Calculated properties

Crystal	Space group	Theory	Remark	Result	experimental value
ordered BaMg2Zn0.5Cd0.5Ni	#99	DFT (r2SCAN)	-	density 4.516 g/cm³; mean distance to the nearest neighbour 2.820 Å; lattice constant a 4.431 Å; lattice constant c 24.98 Å; mean distance from the Ni site to its 5 nearest neighbours 2.712 Å	-
Sc3Ti5N8	#166	DFT (r2SCAN)	-	density 5.01 g/cm³; energy above competing phases 8 meV/atom; cohesive energy 6.63 eV/atom; states at Fermi level 0.36 per eV per atom	-
ordered Cs0.5K0.5C4N3	#8	DFT (r2SCAN)	-	density 1.784 g/cm³; mean distance to the nearest neighbour 1.425 Å; lattice constant a 11.46 Å; lattice constant b 14.60 Å; β of the conventional cell 106.4 °; mean distance from Cs to its 7 nearest neighbours 3.271 Å	-
Ti2Pt3	#63	DFT (r2SCAN)	-	density 14.51 g/cm³; energy above competing phases 14 meV/atom; cohesive energy 6.27 eV/atom; states at Fermi level 0.56 per eV per atom	-
amorphous Si55Y36Ca9 oxynitride with 53% N	-	r²SCAN+rVV10	a learned potential made the glass	density 3.84 g/cm³	-
amorphous La64Sr36 oxide	-	r²SCAN+rVV10	a learned potential made the glass	density 5.47 g/cm³	-
Pb2TiO6	Pbcn	r²SCAN+rVV10	-	density 8.33 g/cm³; energy above competing phases 20 meV/atom; cohesive energy 4.93 eV/atom	-
Zr2Co2Ni	#71	DFT (r2SCAN)	-	density 7.90 g/cm³	-
ordered AlSb0.5As0.5	#115	r²SCAN+rVV10	-	density 4.03 g/cm³; energy above competing phases 37 meV/atom; cohesive energy 3.72 eV/atom	-
rocksalt gallium(III) nitride	-	r²SCAN+rVV10	-	density 7.43 g/cm³; energy above competing phases 445 meV/atom; cohesive energy 4.15 eV/atom	GaN (P63mc): cohesive energy 4.48 eV per atom; GaN (zincblende, wurtzite): density 6.1 g/cm³ (300 K)
LiAu3Sn4	P63mc	DFT (r2SCAN)	-	density 9.71 g/cm³; energy above competing phases -22 meV/atom; cohesive energy 3.36 eV/atom; states at Fermi level 0.27 per eV per atom	-
a-Fe38Co20Ta13B29 (at.%)	-	DFT (r2SCAN)	a learned potential made the glass	density 9.453 g/cm³; formation energy -0.058 eV/atom	-
a-Co74Zr19Mo7 (at.%)	-	DFT (r2SCAN)	a learned potential made the glass	density 8.444 g/cm³; formation energy 0.015 eV/atom	-
Fe4CoSi2	#166	DFT (PBEsol)	-	density 7.569 g/cm³; mean distance to the nearest neighbour 2.368 Å; lattice constant a 3.891 Å; lattice constant c 16.99 Å; mean distance from the Si site to its 14 nearest neighbours 2.558 Å	-
NaPdPS4	#140	r²SCAN+rVV10	-	density 2.99 g/cm³; energy above competing phases -13 meV/atom; cohesive energy 3.72 eV/atom	-
a-Al2O3–SiO2–Y2O3–Ta2O5 (22.7 mol% Al2O3, 43.8 mol% SiO2, 20.3 mol% Y2O3, 13.3 mol% Ta2O5)	-	a learned potential	-	density 4.358 g/cm³; number density 74.838 atoms/nm³; mean coordination of the cations 5.074	-
BaCaAuO2Cl	#10	hybrid DFT (HSE06)	-	density 5.416 g/cm³; mean distance to the nearest neighbour 2.324 Å; lattice constant a 7.061 Å; lattice constant b 4.005 Å; lattice constant c 9.856 Å; β of the conventional cell 103.6 °	-
Ag3PtSbTe4	#61	r²SCAN+rVV10	-	density 8.58 g/cm³; energy above competing phases 37 meV/atom; cohesive energy 3.33 eV/atom; states at Fermi level 0.26 per eV per atom	-
ZrWO4	#12	DFT (r2SCAN)	-	density 7.86 g/cm³; energy above competing phases 165 meV/atom; cohesive energy 6.93 eV/atom; states at Fermi level 0.06 per eV per atom	-
CaGe2	P-3m1	DFT (r2SCAN)	-	density 4.46 g/cm³; cohesive energy 3.82 eV/atom; states at Fermi level 0.109 per eV per atom	-
Ga5AlN6	#65	DFT (r2SCAN)	-	density 6.916 g/cm³; mean distance to the nearest neighbour 2.081 Å; lattice constant a 4.189 Å; lattice constant b 12.58 Å; lattice constant c 4.188 Å; mean distance from the Ga site to its 6 nearest neighbours 2.098 Å	-
Na2SrSnSe4	I-42m	r²SCAN+rVV10	-	density 4.16 g/cm³; energy above competing phases 48 meV/atom; cohesive energy 3.57 eV/atom	-
CaZnSb2	#139	DFT (r2SCAN)	-	density 5.60 g/cm³; energy above competing phases 33 meV/atom; cohesive energy 2.77 eV/atom; states at Fermi level 0.14 per eV per atom	-
ReMnB2	#26	DFT (r2SCAN)	-	density 11.64 g/cm³; cohesive energy 6.11 eV/atom; states at Fermi level 0.34 per eV per atom	-